Simulation summary

r²SCAN+U gives La2NiCoO6 (R-3, No. 148) an elastic stiffness constant C15 of 4.2 GPa.
r2SCAN predicts that Y2Co2Zn3 (C2/m) has an elastic stiffness constant C44 of 52.4 GPa, an elastic stiffness constant C55 of 44.1 GPa, an elastic stiffness constant C66 of 31.4 GPa, an elastic stiffness constant C15 of -7.7 GPa, an elastic stiffness constant C25 of 13.7 GPa and an elastic stiffness constant C35 of -7.1 GPa.
r2SCAN gives CaIr4Zn8 (I4/mmm, No. 139) an elastic stiffness constant C11 of 244 GPa, an elastic stiffness constant C12 of 39.6 GPa, an elastic stiffness constant C13 of 92.3 GPa, an elastic stiffness constant C33 of 286 GPa, an elastic stiffness constant C44 of 68.6 GPa and an elastic stiffness constant C66 of 25.1 GPa.
r2SCAN gives CaLa3Ir2 (Ibam) an elastic stiffness constant C44 of 7.9 GPa, an elastic stiffness constant C55 of 2.1 GPa and an elastic stiffness constant C66 of 10.9 GPa.
r2SCAN gives Ni8Ge2Si (Immm, No. 71) an elastic stiffness constant C44 of 113 GPa, an elastic stiffness constant C55 of 97.7 GPa and an elastic stiffness constant C66 of 115 GPa.
r²SCAN+U predicts that Sr3Co2RuO9 (P1) has an elastic stiffness constant C45 of 2.0 GPa, an elastic stiffness constant C46 of -10.0 GPa and an elastic stiffness constant C56 of 10.7 GPa.
r2SCAN gives Rb2NbF6 (P-3m1, No. 164) an elastic stiffness constant C11 of 50.4 GPa, an elastic stiffness constant C12 of 23.3 GPa, an elastic stiffness constant C13 of 20.8 GPa, an elastic stiffness constant C33 of 44.0 GPa, an elastic stiffness constant C44 of 18.0 GPa and an elastic stiffness constant C14 of -2.4 GPa.
r2SCAN gives Fe3PtAs8 (P2/m, No. 10) an elastic stiffness constant C44 of 71.9 GPa, an elastic stiffness constant C55 of 128 GPa, an elastic stiffness constant C66 of 122 GPa, an elastic stiffness constant C15 of -11.0 GPa, an elastic stiffness constant C25 of -13.4 GPa and an elastic stiffness constant C35 of 9.9 GPa.